Simulation summary

- Ti8C3P2N3 (P-3m1): r2SCAN stiffness matrix element C11 421 GPa, stiffness matrix element C12 123 GPa, stiffness matrix element C13 145 GPa, stiffness matrix element C33 449 GPa, stiffness matrix element C44 194 GPa, stiffness matrix element C14 -2.0 GPa
- Au3 Sc4 Zn1 (R-3m): r2SCAN stiffness matrix element C11 172 GPa, stiffness matrix element C12 81.1 GPa, stiffness matrix element C13 68.7 GPa, stiffness matrix element C33 171 GPa, stiffness matrix element C44 38.2 GPa, stiffness matrix element C14 -13.8 GPa